DFT results

compound & space group & theory & result \\
\hline
Ca$_{2}$Ga$_{2}$O$_{2}$Se$_{3}$ & P-3m1 & r2SCAN+rVV10 & ab-plane hole mass 0.81 m_e \\
lithium calcium neptunium sulfide Li$_{2}$CaNpS$_{4}$ & I-4m2 & r2SCAN & ab-plane hole mass 3.1 m_e; effective mass of holes in the c direction 11 m_e \\
strontium zinc fluoride SrZnF$_{4}$ & P2$_{1}$/c & r2SCAN & hole effective mass along [010] 3.3 m_e; effective hole mass 8° away from the [101] direction 4.9 m_e; effective hole mass 9° away from the [10−1] direction 7.9 m_e \\
Ra$_{2}$CuO$_{2}$Cl & R-3m & r2SCAN+rVV10 & ab-plane hole mass 7.1 m_e \\